PET-OMAD-S (machine-learned potential) predicts that ZnHg3SSe2Te (Pmm2) has a volume of 27.3 Å³ per atom. r2SCAN gives Y2Pd5Cu (Pbam) an interband ε2 (3 eV) of 20 and an interband ε2 (5 eV) of 9.4. PET-OMAD-S+D3(BJ) (machine-learned potential) gives Zr4SnS7Se3 (P3m1) a lowest optical phonon at the zone centre (negative if imaginary) of 20.95 cm⁻¹. r2SCAN+rVV10 predicts that BaAl4O7 (C2/c) has a calculated smallest direct gap of 4.248 eV. r2SCAN+rVV10 gives CaHgBr2 (R-3m) a volume of 34.3 Å³ per atom. r2SCAN gives Hf6Fe5Ir (Cmmm) an electrons per atom (filled shells, Hf 5d) of 3.1, a band centre from the Fermi level (filled shells, Hf 5d) of -2.54 eV, an electrons per atom (filled shells, Fe 3d) of 6.9, a band centre from the Fermi level (filled shells, Fe 3d) of -1.64 eV, an electrons per atom (filled shells, Ir 5d) of 7.9 and a band centre from the Fermi level (filled shells, Ir 5d) of -3.75 eV. r2SCAN gives Li9Ca2AlNF13 (I4/mmm) a magnetic moment of 0.00 μB per atom. MACE-MPA-0+D3(BJ) (machine-learned potential) predicts that SnHfO4 (Pmmm) (on the lattice of SnGeO4) has a lowest optical phonon at the zone centre (negative if imaginary) of -144.9 cm⁻¹. HSE06 predicts that YScC (P2/m) has a calculated band gap of 0.00 eV. r2SCAN+rVV10 predicts that Cs2UO2(NO3)4 (P21/c) has a shear modulus of 11 GPa and a Young's modulus of 28 GPa. HSE06 predicts that nitrogen at the selenium position in Sc2TeSe2 (Immm) has a transition level above valence band (0/-1) of 0.00 eV and a transition level below conduction band (0/-1) of 1.34 eV. PBEsol predicts that LaCuAuGe2 (I-4m2) has a density of states within about 0.2 eV of the Fermi level of 0.267 states/eV per atom, a shear modulus (Hill average) of 42.06 GPa, a Young's modulus (Hill average) of 111.5 GPa, an elastic constant C11 of 174.2 GPa, an elastic constant C12 of 54.09 GPa and an elastic constant C13 of 82.74 GPa. r2SCAN gives HfV6Ga6 (Immm) a field gradient Vzz (Hf) of -5.12 ×10²¹ V/m², a field gradient's asymmetry (Hf) of 0.66, a quadrupole coupling size (Hf) of 417 MHz and a highest NQR line (Hf) of 85.2 MHz. r2SCAN+rVV10 gives Ca6Te5 (C2/m) (at 600 K) a lattice thermal conductivity within one 100 nm grain (a) of 1.7 W/(m K), a lattice thermal conductivity within one 100 nm grain (b) of 1.5 W/(m K) and a lattice thermal conductivity within one 100 nm grain (c) of 1.7 W/(m K). r2SCAN+U predicts that CaSc2MoO6 (P1) has a distance to the next valence band of its spin of 0.02 eV. r2SCAN+rVV10 predicts that β-PbO has a mean Bader basin volume (Pb) of 24.8 Å³ and a mean Bader basin volume (O) of 13.6 Å³. r2SCAN gives HgMn(SCN)4 (I-4) a shear modulus of 4.4 GPa, a Young's modulus of 11.3 GPa, a Poisson ratio of 0.29, a density of 2.85 g/cm³, a hydrostatic bulk modulus of 6.1 GPa and a universal anisotropy index of 3.3. r2SCAN gives the (010) surface of LaSiSb (Cmcm) a surface energy of 0.80 J/m². r2SCAN gives a (001)-oriented TaCoGe surface (Pnma) (Co-terminated, with Ge beneath) a work function of 4.54 eV. r2SCAN predicts that Ba7RhAu3 (Cm) has a plasma frequency of 1.45 eV, a rms Fermi velocity of 2.24 ×10⁵ m/s, a resistivity times mean free path of 56.5 ×10⁻¹⁶ Ω m², a lowest plasma frequency of 1.33 eV, a highest plasma frequency of 1.61 eV and a resistivity times mean free path along best axis of 46.1 ×10⁻¹⁶ Ω m². PBE0 gives Hf3Ge3N8 (R-3m) (+3% biaxial strain in the (11-20) plane, other dimensions held) a calculated smallest direct gap of 3.118 eV. r2SCAN+U predicts that Pb2MnAlO2(BO3)2 (P21/c) has a sizes of spin moments (with spin-orbit coupling, Mn) of 3.30 μB and a net spin moment (with spin-orbit coupling) of 4.00 μB per formula unit. r2SCAN gives Pd3BiP (Imma) a formation energy of -0.34 eV per atom. r2SCAN gives ZrPd2CoSi4 (Pm) a formation energy of -0.47 eV per atom. r2SCAN+D3(BJ) predicts that W2ReS6 (P-6m2) has a volume of 18.5 Å³ per atom. HSE06 predicts that YbPt3 (Pm-3m) (remark: doubtful: it includes the strain energy of another functional's geometry) has a formation energy of -0.65 eV per atom. PBEsol predicts that IrSbSe (Pmn21) has a shear modulus (Hill average) of 74.72 GPa, a Young's modulus (Hill average) of 190.4 GPa, a Poisson's ratio (Hill average) of 0.274, a longitudinal speed of sound in a polycrystal of 4.760 km/s and a transverse speed of sound in a polycrystal of 2.655 km/s. r2SCAN+rVV10 predicts that CsPuBr6 (R-3m) has a magnetic moment of 0.00 μB per atom. r2SCAN predicts that Ba3Zn4In2 (C2/m) has a resistivity times mean free path along worst axis of 49.9 ×10⁻¹⁶ Ω m². r2SCAN gives Sc3Mg2 (P4/mmm) an interband ε2 (0.5 eV) of 59, an interband ε2 (0.75 eV) of 32, an interband ε2 (1 eV) of 23, an interband ε2 (1.25 eV) of 20, an interband ε2 (1.5 eV) of 17 and an interband ε2 (2 eV) of 18. r2SCAN predicts that Cm2O2Se (P-3m1) has an energy above hull of 0.0 meV/atom, a cohesive energy of 6.34 eV/atom, a density of 10.68 g/cm³, a net moment of 0.00 μB per formula unit and a formation energy with spin-orbit coupling of -3.164 eV/atom. LAK predicts that CaZr2Ir2 (I4/mmm) (-3% biaxial strain in the (001) plane) has a density of states within about 0.2 eV of the Fermi level of 0.642 states/eV per atom, an energy relative to the unstrained cell of 22.26 meV/atom and a mean in-plane stress, positive in tension of -5.355 GPa.